Simulation summary

| Crystal | Functional | Remark | Result |
|---|---|---|---|
| InN (10-10)/SrTiN2 (001) interface | r2SCAN+rVV10 | - | interface separation energy 1.09 J m-2; shortest film–substrate distance 2.34 Å; dipole-induced potential shift at the interface 2.05 eV |
| Hf5Al3N (10-10)/CdZnTe2 (100) [zincblende (110)] interface | r2SCAN+rVV10 | this method failed a lab check: work of separation | interface separation energy 1.39 J m-2 |
| P63/mmc Ti(10-10) on Pm-3m RbCaF3(100) | r2SCAN+rVV10 | this method failed a lab check: work of separation | interface separation energy 1.41 J m-2 |
| P21/m PbTi3O7(001) on P4/nmm SrTiN2(001) | r2SCAN+rVV10 | - | interface separation energy 1.70 J m-2; shortest film–substrate distance 1.82 Å; dipole-induced potential shift at the interface 2.60 eV |
| AlAs (110)/Ba2MgWO6 (100) interface, coincidence cell 3 | r2SCAN+rVV10 | - | interface separation energy 1.06 J m-2; shortest film–substrate distance 1.79 Å; dipole-induced potential shift at the interface 1.51 eV |
| MgAg (110)/CdF2 (111) interface | r2SCAN+rVV10 | this method failed a lab check: work of separation | interface separation energy 1.45 J m-2 |
| CdTe (110)/Ca3AsN (001) interface, coincidence cell 2 | r2SCAN+rVV10 | - | interface separation energy 1.17 J m-2; shortest film–substrate distance 2.25 Å; dipole-induced potential shift at the interface 2.20 eV |
| HfMo2 (111)/Cu (111) interface, coincidence cell 2 | r2SCAN+rVV10 | - | interface separation energy 4.00 J m-2; shortest film–substrate distance 2.53 Å; contact potential difference Φ(film) − Φ(substrate) -0.115 eV |
| Y2SiO5 (10-1)/ZnF2 (110) interface | r2SCAN+rVV10 | - | interface separation energy 1.20 J m-2; shortest film–substrate distance 1.92 Å; dipole-induced potential shift at the interface -1.18 eV |
| Nb5Te4 (110)/Ti5Te4 (110) interface | r2SCAN+rVV10 | - | interface separation energy 0.707 J m-2; shortest film–substrate distance 2.74 Å; contact potential difference Φ(film) − Φ(substrate) 0.252 eV |
| ZnO (10−10)/CuAu (101) interface | r2SCAN+rVV10 | this method failed a lab check: a work of adhesion's change between two substrates | work of interfacial separation per unit area 1.41 J m-2; W_ad (capped at 2γ_metal) 1.41 J m-2; angle of contact 90 deg |
| Cmce Ga(001) on I4/mmm K2HgO2(001) | r2SCAN+rVV10 | this method failed a lab check: work of separation | interface separation energy 0.485 J m-2 |
| Ta3N5 (110)/Fe (110) interface | r2SCAN+rVV10 | this method failed its lab check | work of interfacial separation per unit area 2.50 J m-2; W_ad (capped at 2γ_metal) 2.50 J m-2; angle of contact 97 deg |
| In2Ge2O7 (110)/TiO2 (100) (P42/mnm) interface | r2SCAN+rVV10 | - | interface separation energy 0.963 J m-2; shortest film–substrate distance 1.92 Å; dipole-induced potential shift at the interface -0.220 eV |
| PrMg (100)/NbRh3 (100) interface | r2SCAN+rVV10 | - | interface separation energy 3.86 J m-2; shortest film–substrate distance 2.86 Å; contact potential difference Φ(film) − Φ(substrate) -2.04 eV |
| TeO2 (100)/MgTe (10-10) interface | r2SCAN+rVV10 | - | interface separation energy 1.02 J m-2; shortest film–substrate distance 2.03 Å; dipole-induced potential shift at the interface -1.50 eV |
| P42/mnm GeO2(110) on Fm-3m SrS(100), fit 2 | r2SCAN+rVV10 | - | interface separation energy 0.565 J m-2; shortest film–substrate distance 2.65 Å; dipole-induced potential shift at the interface 1.34 eV |
| KCl (100)/NdBO3 (101) interface | r2SCAN+rVV10 | - | interface separation energy 0.552 J m-2; shortest film–substrate distance 2.57 Å; dipole-induced potential shift at the interface -0.483 eV |
| Hf5Ge3 (10-10)/PtAl (110) interface | r2SCAN+rVV10 | - | interface separation energy 3.93 J m-2; shortest film–substrate distance 2.41 Å; contact potential difference Φ(film) − Φ(substrate) -1.15 eV |
| YSb (100)/BaAgP (10-10) interface | r2SCAN+rVV10 | this method failed a lab check: work of separation | interface separation energy 1.10 J m-2 |
| Ag3PS4 (110)/TiP2S6 (110) interface | r2SCAN+rVV10 | - | interface separation energy 0.191 J m-2; shortest film–substrate distance 2.49 Å; dipole-induced potential shift at the interface -0.00777 eV |
| Ni(111) on Ti2N(110) (anti-rutile structure) | r2SCAN+rVV10 | this method failed its lab check | work of interfacial separation per unit area 3.82 J m-2; W_ad (capped at 2γ_metal) 3.82 J m-2; angle of contact 57 deg |
| P63/mmc Pm(0001) on P21/c Ba2Bi2O5(100) | r2SCAN+rVV10 | this method failed a lab check: work of separation | interface separation energy 2.35 J m-2 |
| NaF (100)/TiPtSn (100) interface | r2SCAN+rVV10 | - | interface separation energy 0.363 J m-2; shortest film–substrate distance 2.39 Å; dipole-induced potential shift at the interface -1.04 eV |
| YTaO4 (−111)/Pt (111) interface | r2SCAN+rVV10 | this method failed a lab check: a work of adhesion's change between two substrates | work of interfacial separation per unit area 1.09 J m-2; W_ad (capped at 2γ_metal) 1.09 J m-2; angle of contact 119 deg |
| Fm-3m NaBr(110) on R3m CsGeI3(11-20) | r2SCAN+rVV10 | - | interface separation energy 0.210 J m-2; shortest film–substrate distance 3.16 Å; dipole-induced potential shift at the interface 0.0143 eV |
| Ti3InN (100)/1T'-MoTe2 (001) interface | r2SCAN+rVV10 | - | interface separation energy 1.23 J m-2; shortest film–substrate distance 2.70 Å; contact potential difference Φ(film) − Φ(substrate) -1.04 eV |
| P4/mmm FePt(100) on P63/mmc Sr(0001) | r2SCAN+rVV10 | - | interface separation energy 3.33 J m-2; shortest film–substrate distance 2.94 Å; contact potential difference Φ(film) − Φ(substrate) 1.75 eV |
| Pnnm OsP2(101) on Cmce Ba2PdF6(100) | r2SCAN+rVV10 | - | interface separation energy 0.867 J m-2; shortest film–substrate distance 2.16 Å; dipole-induced potential shift at the interface 0.465 eV |
| Pbcn W2C(101) on P6/mmm YSi2(11-20) | r2SCAN+rVV10 | - | interface separation energy 3.55 J m-2; shortest film–substrate distance 2.49 Å; contact potential difference Φ(film) − Φ(substrate) 0.516 eV |
| BaSiN2 (010)/AlGaN2 (100) [wurtzite (11-20)] interface | r2SCAN+rVV10 | - | interface separation energy 0.615 J m-2; shortest film–substrate distance 2.24 Å; dipole-induced potential shift at the interface -2.90 eV |
| Zr2N2S (10-10)/hexagonal MoTe2 (0001) interface, coincidence cell 2 | r2SCAN+rVV10 | - | interface separation energy 0.266 J m-2; shortest film–substrate distance 3.40 Å; dipole-induced potential shift at the interface 0.147 eV |